Simulation summary

Formula & Space group & measured & Method & Result \\
\hline
orthorhombic calcium titanium trioxide & Pnma, #62 & bulk modulus = 177 GPa (perovskite, adiabatic) & r2SCAN meta-GGA & highest mode slope 5.3 cm-1/GPa; highest mode Gruneisen parameter 1.24; least Gruneisen parameter of modes from 50 cm-1 0.72; bulk modulus 191 GPa \\
Mg₂ScO₆P & C2/c, #15 & - & r2SCAN meta-GGA & hole mass (at 20° from the normal to the bc plane) 2.5 m_e; hole mass (along b) 5.2 m_e; hole mass (at 20° from c) 31 m_e \\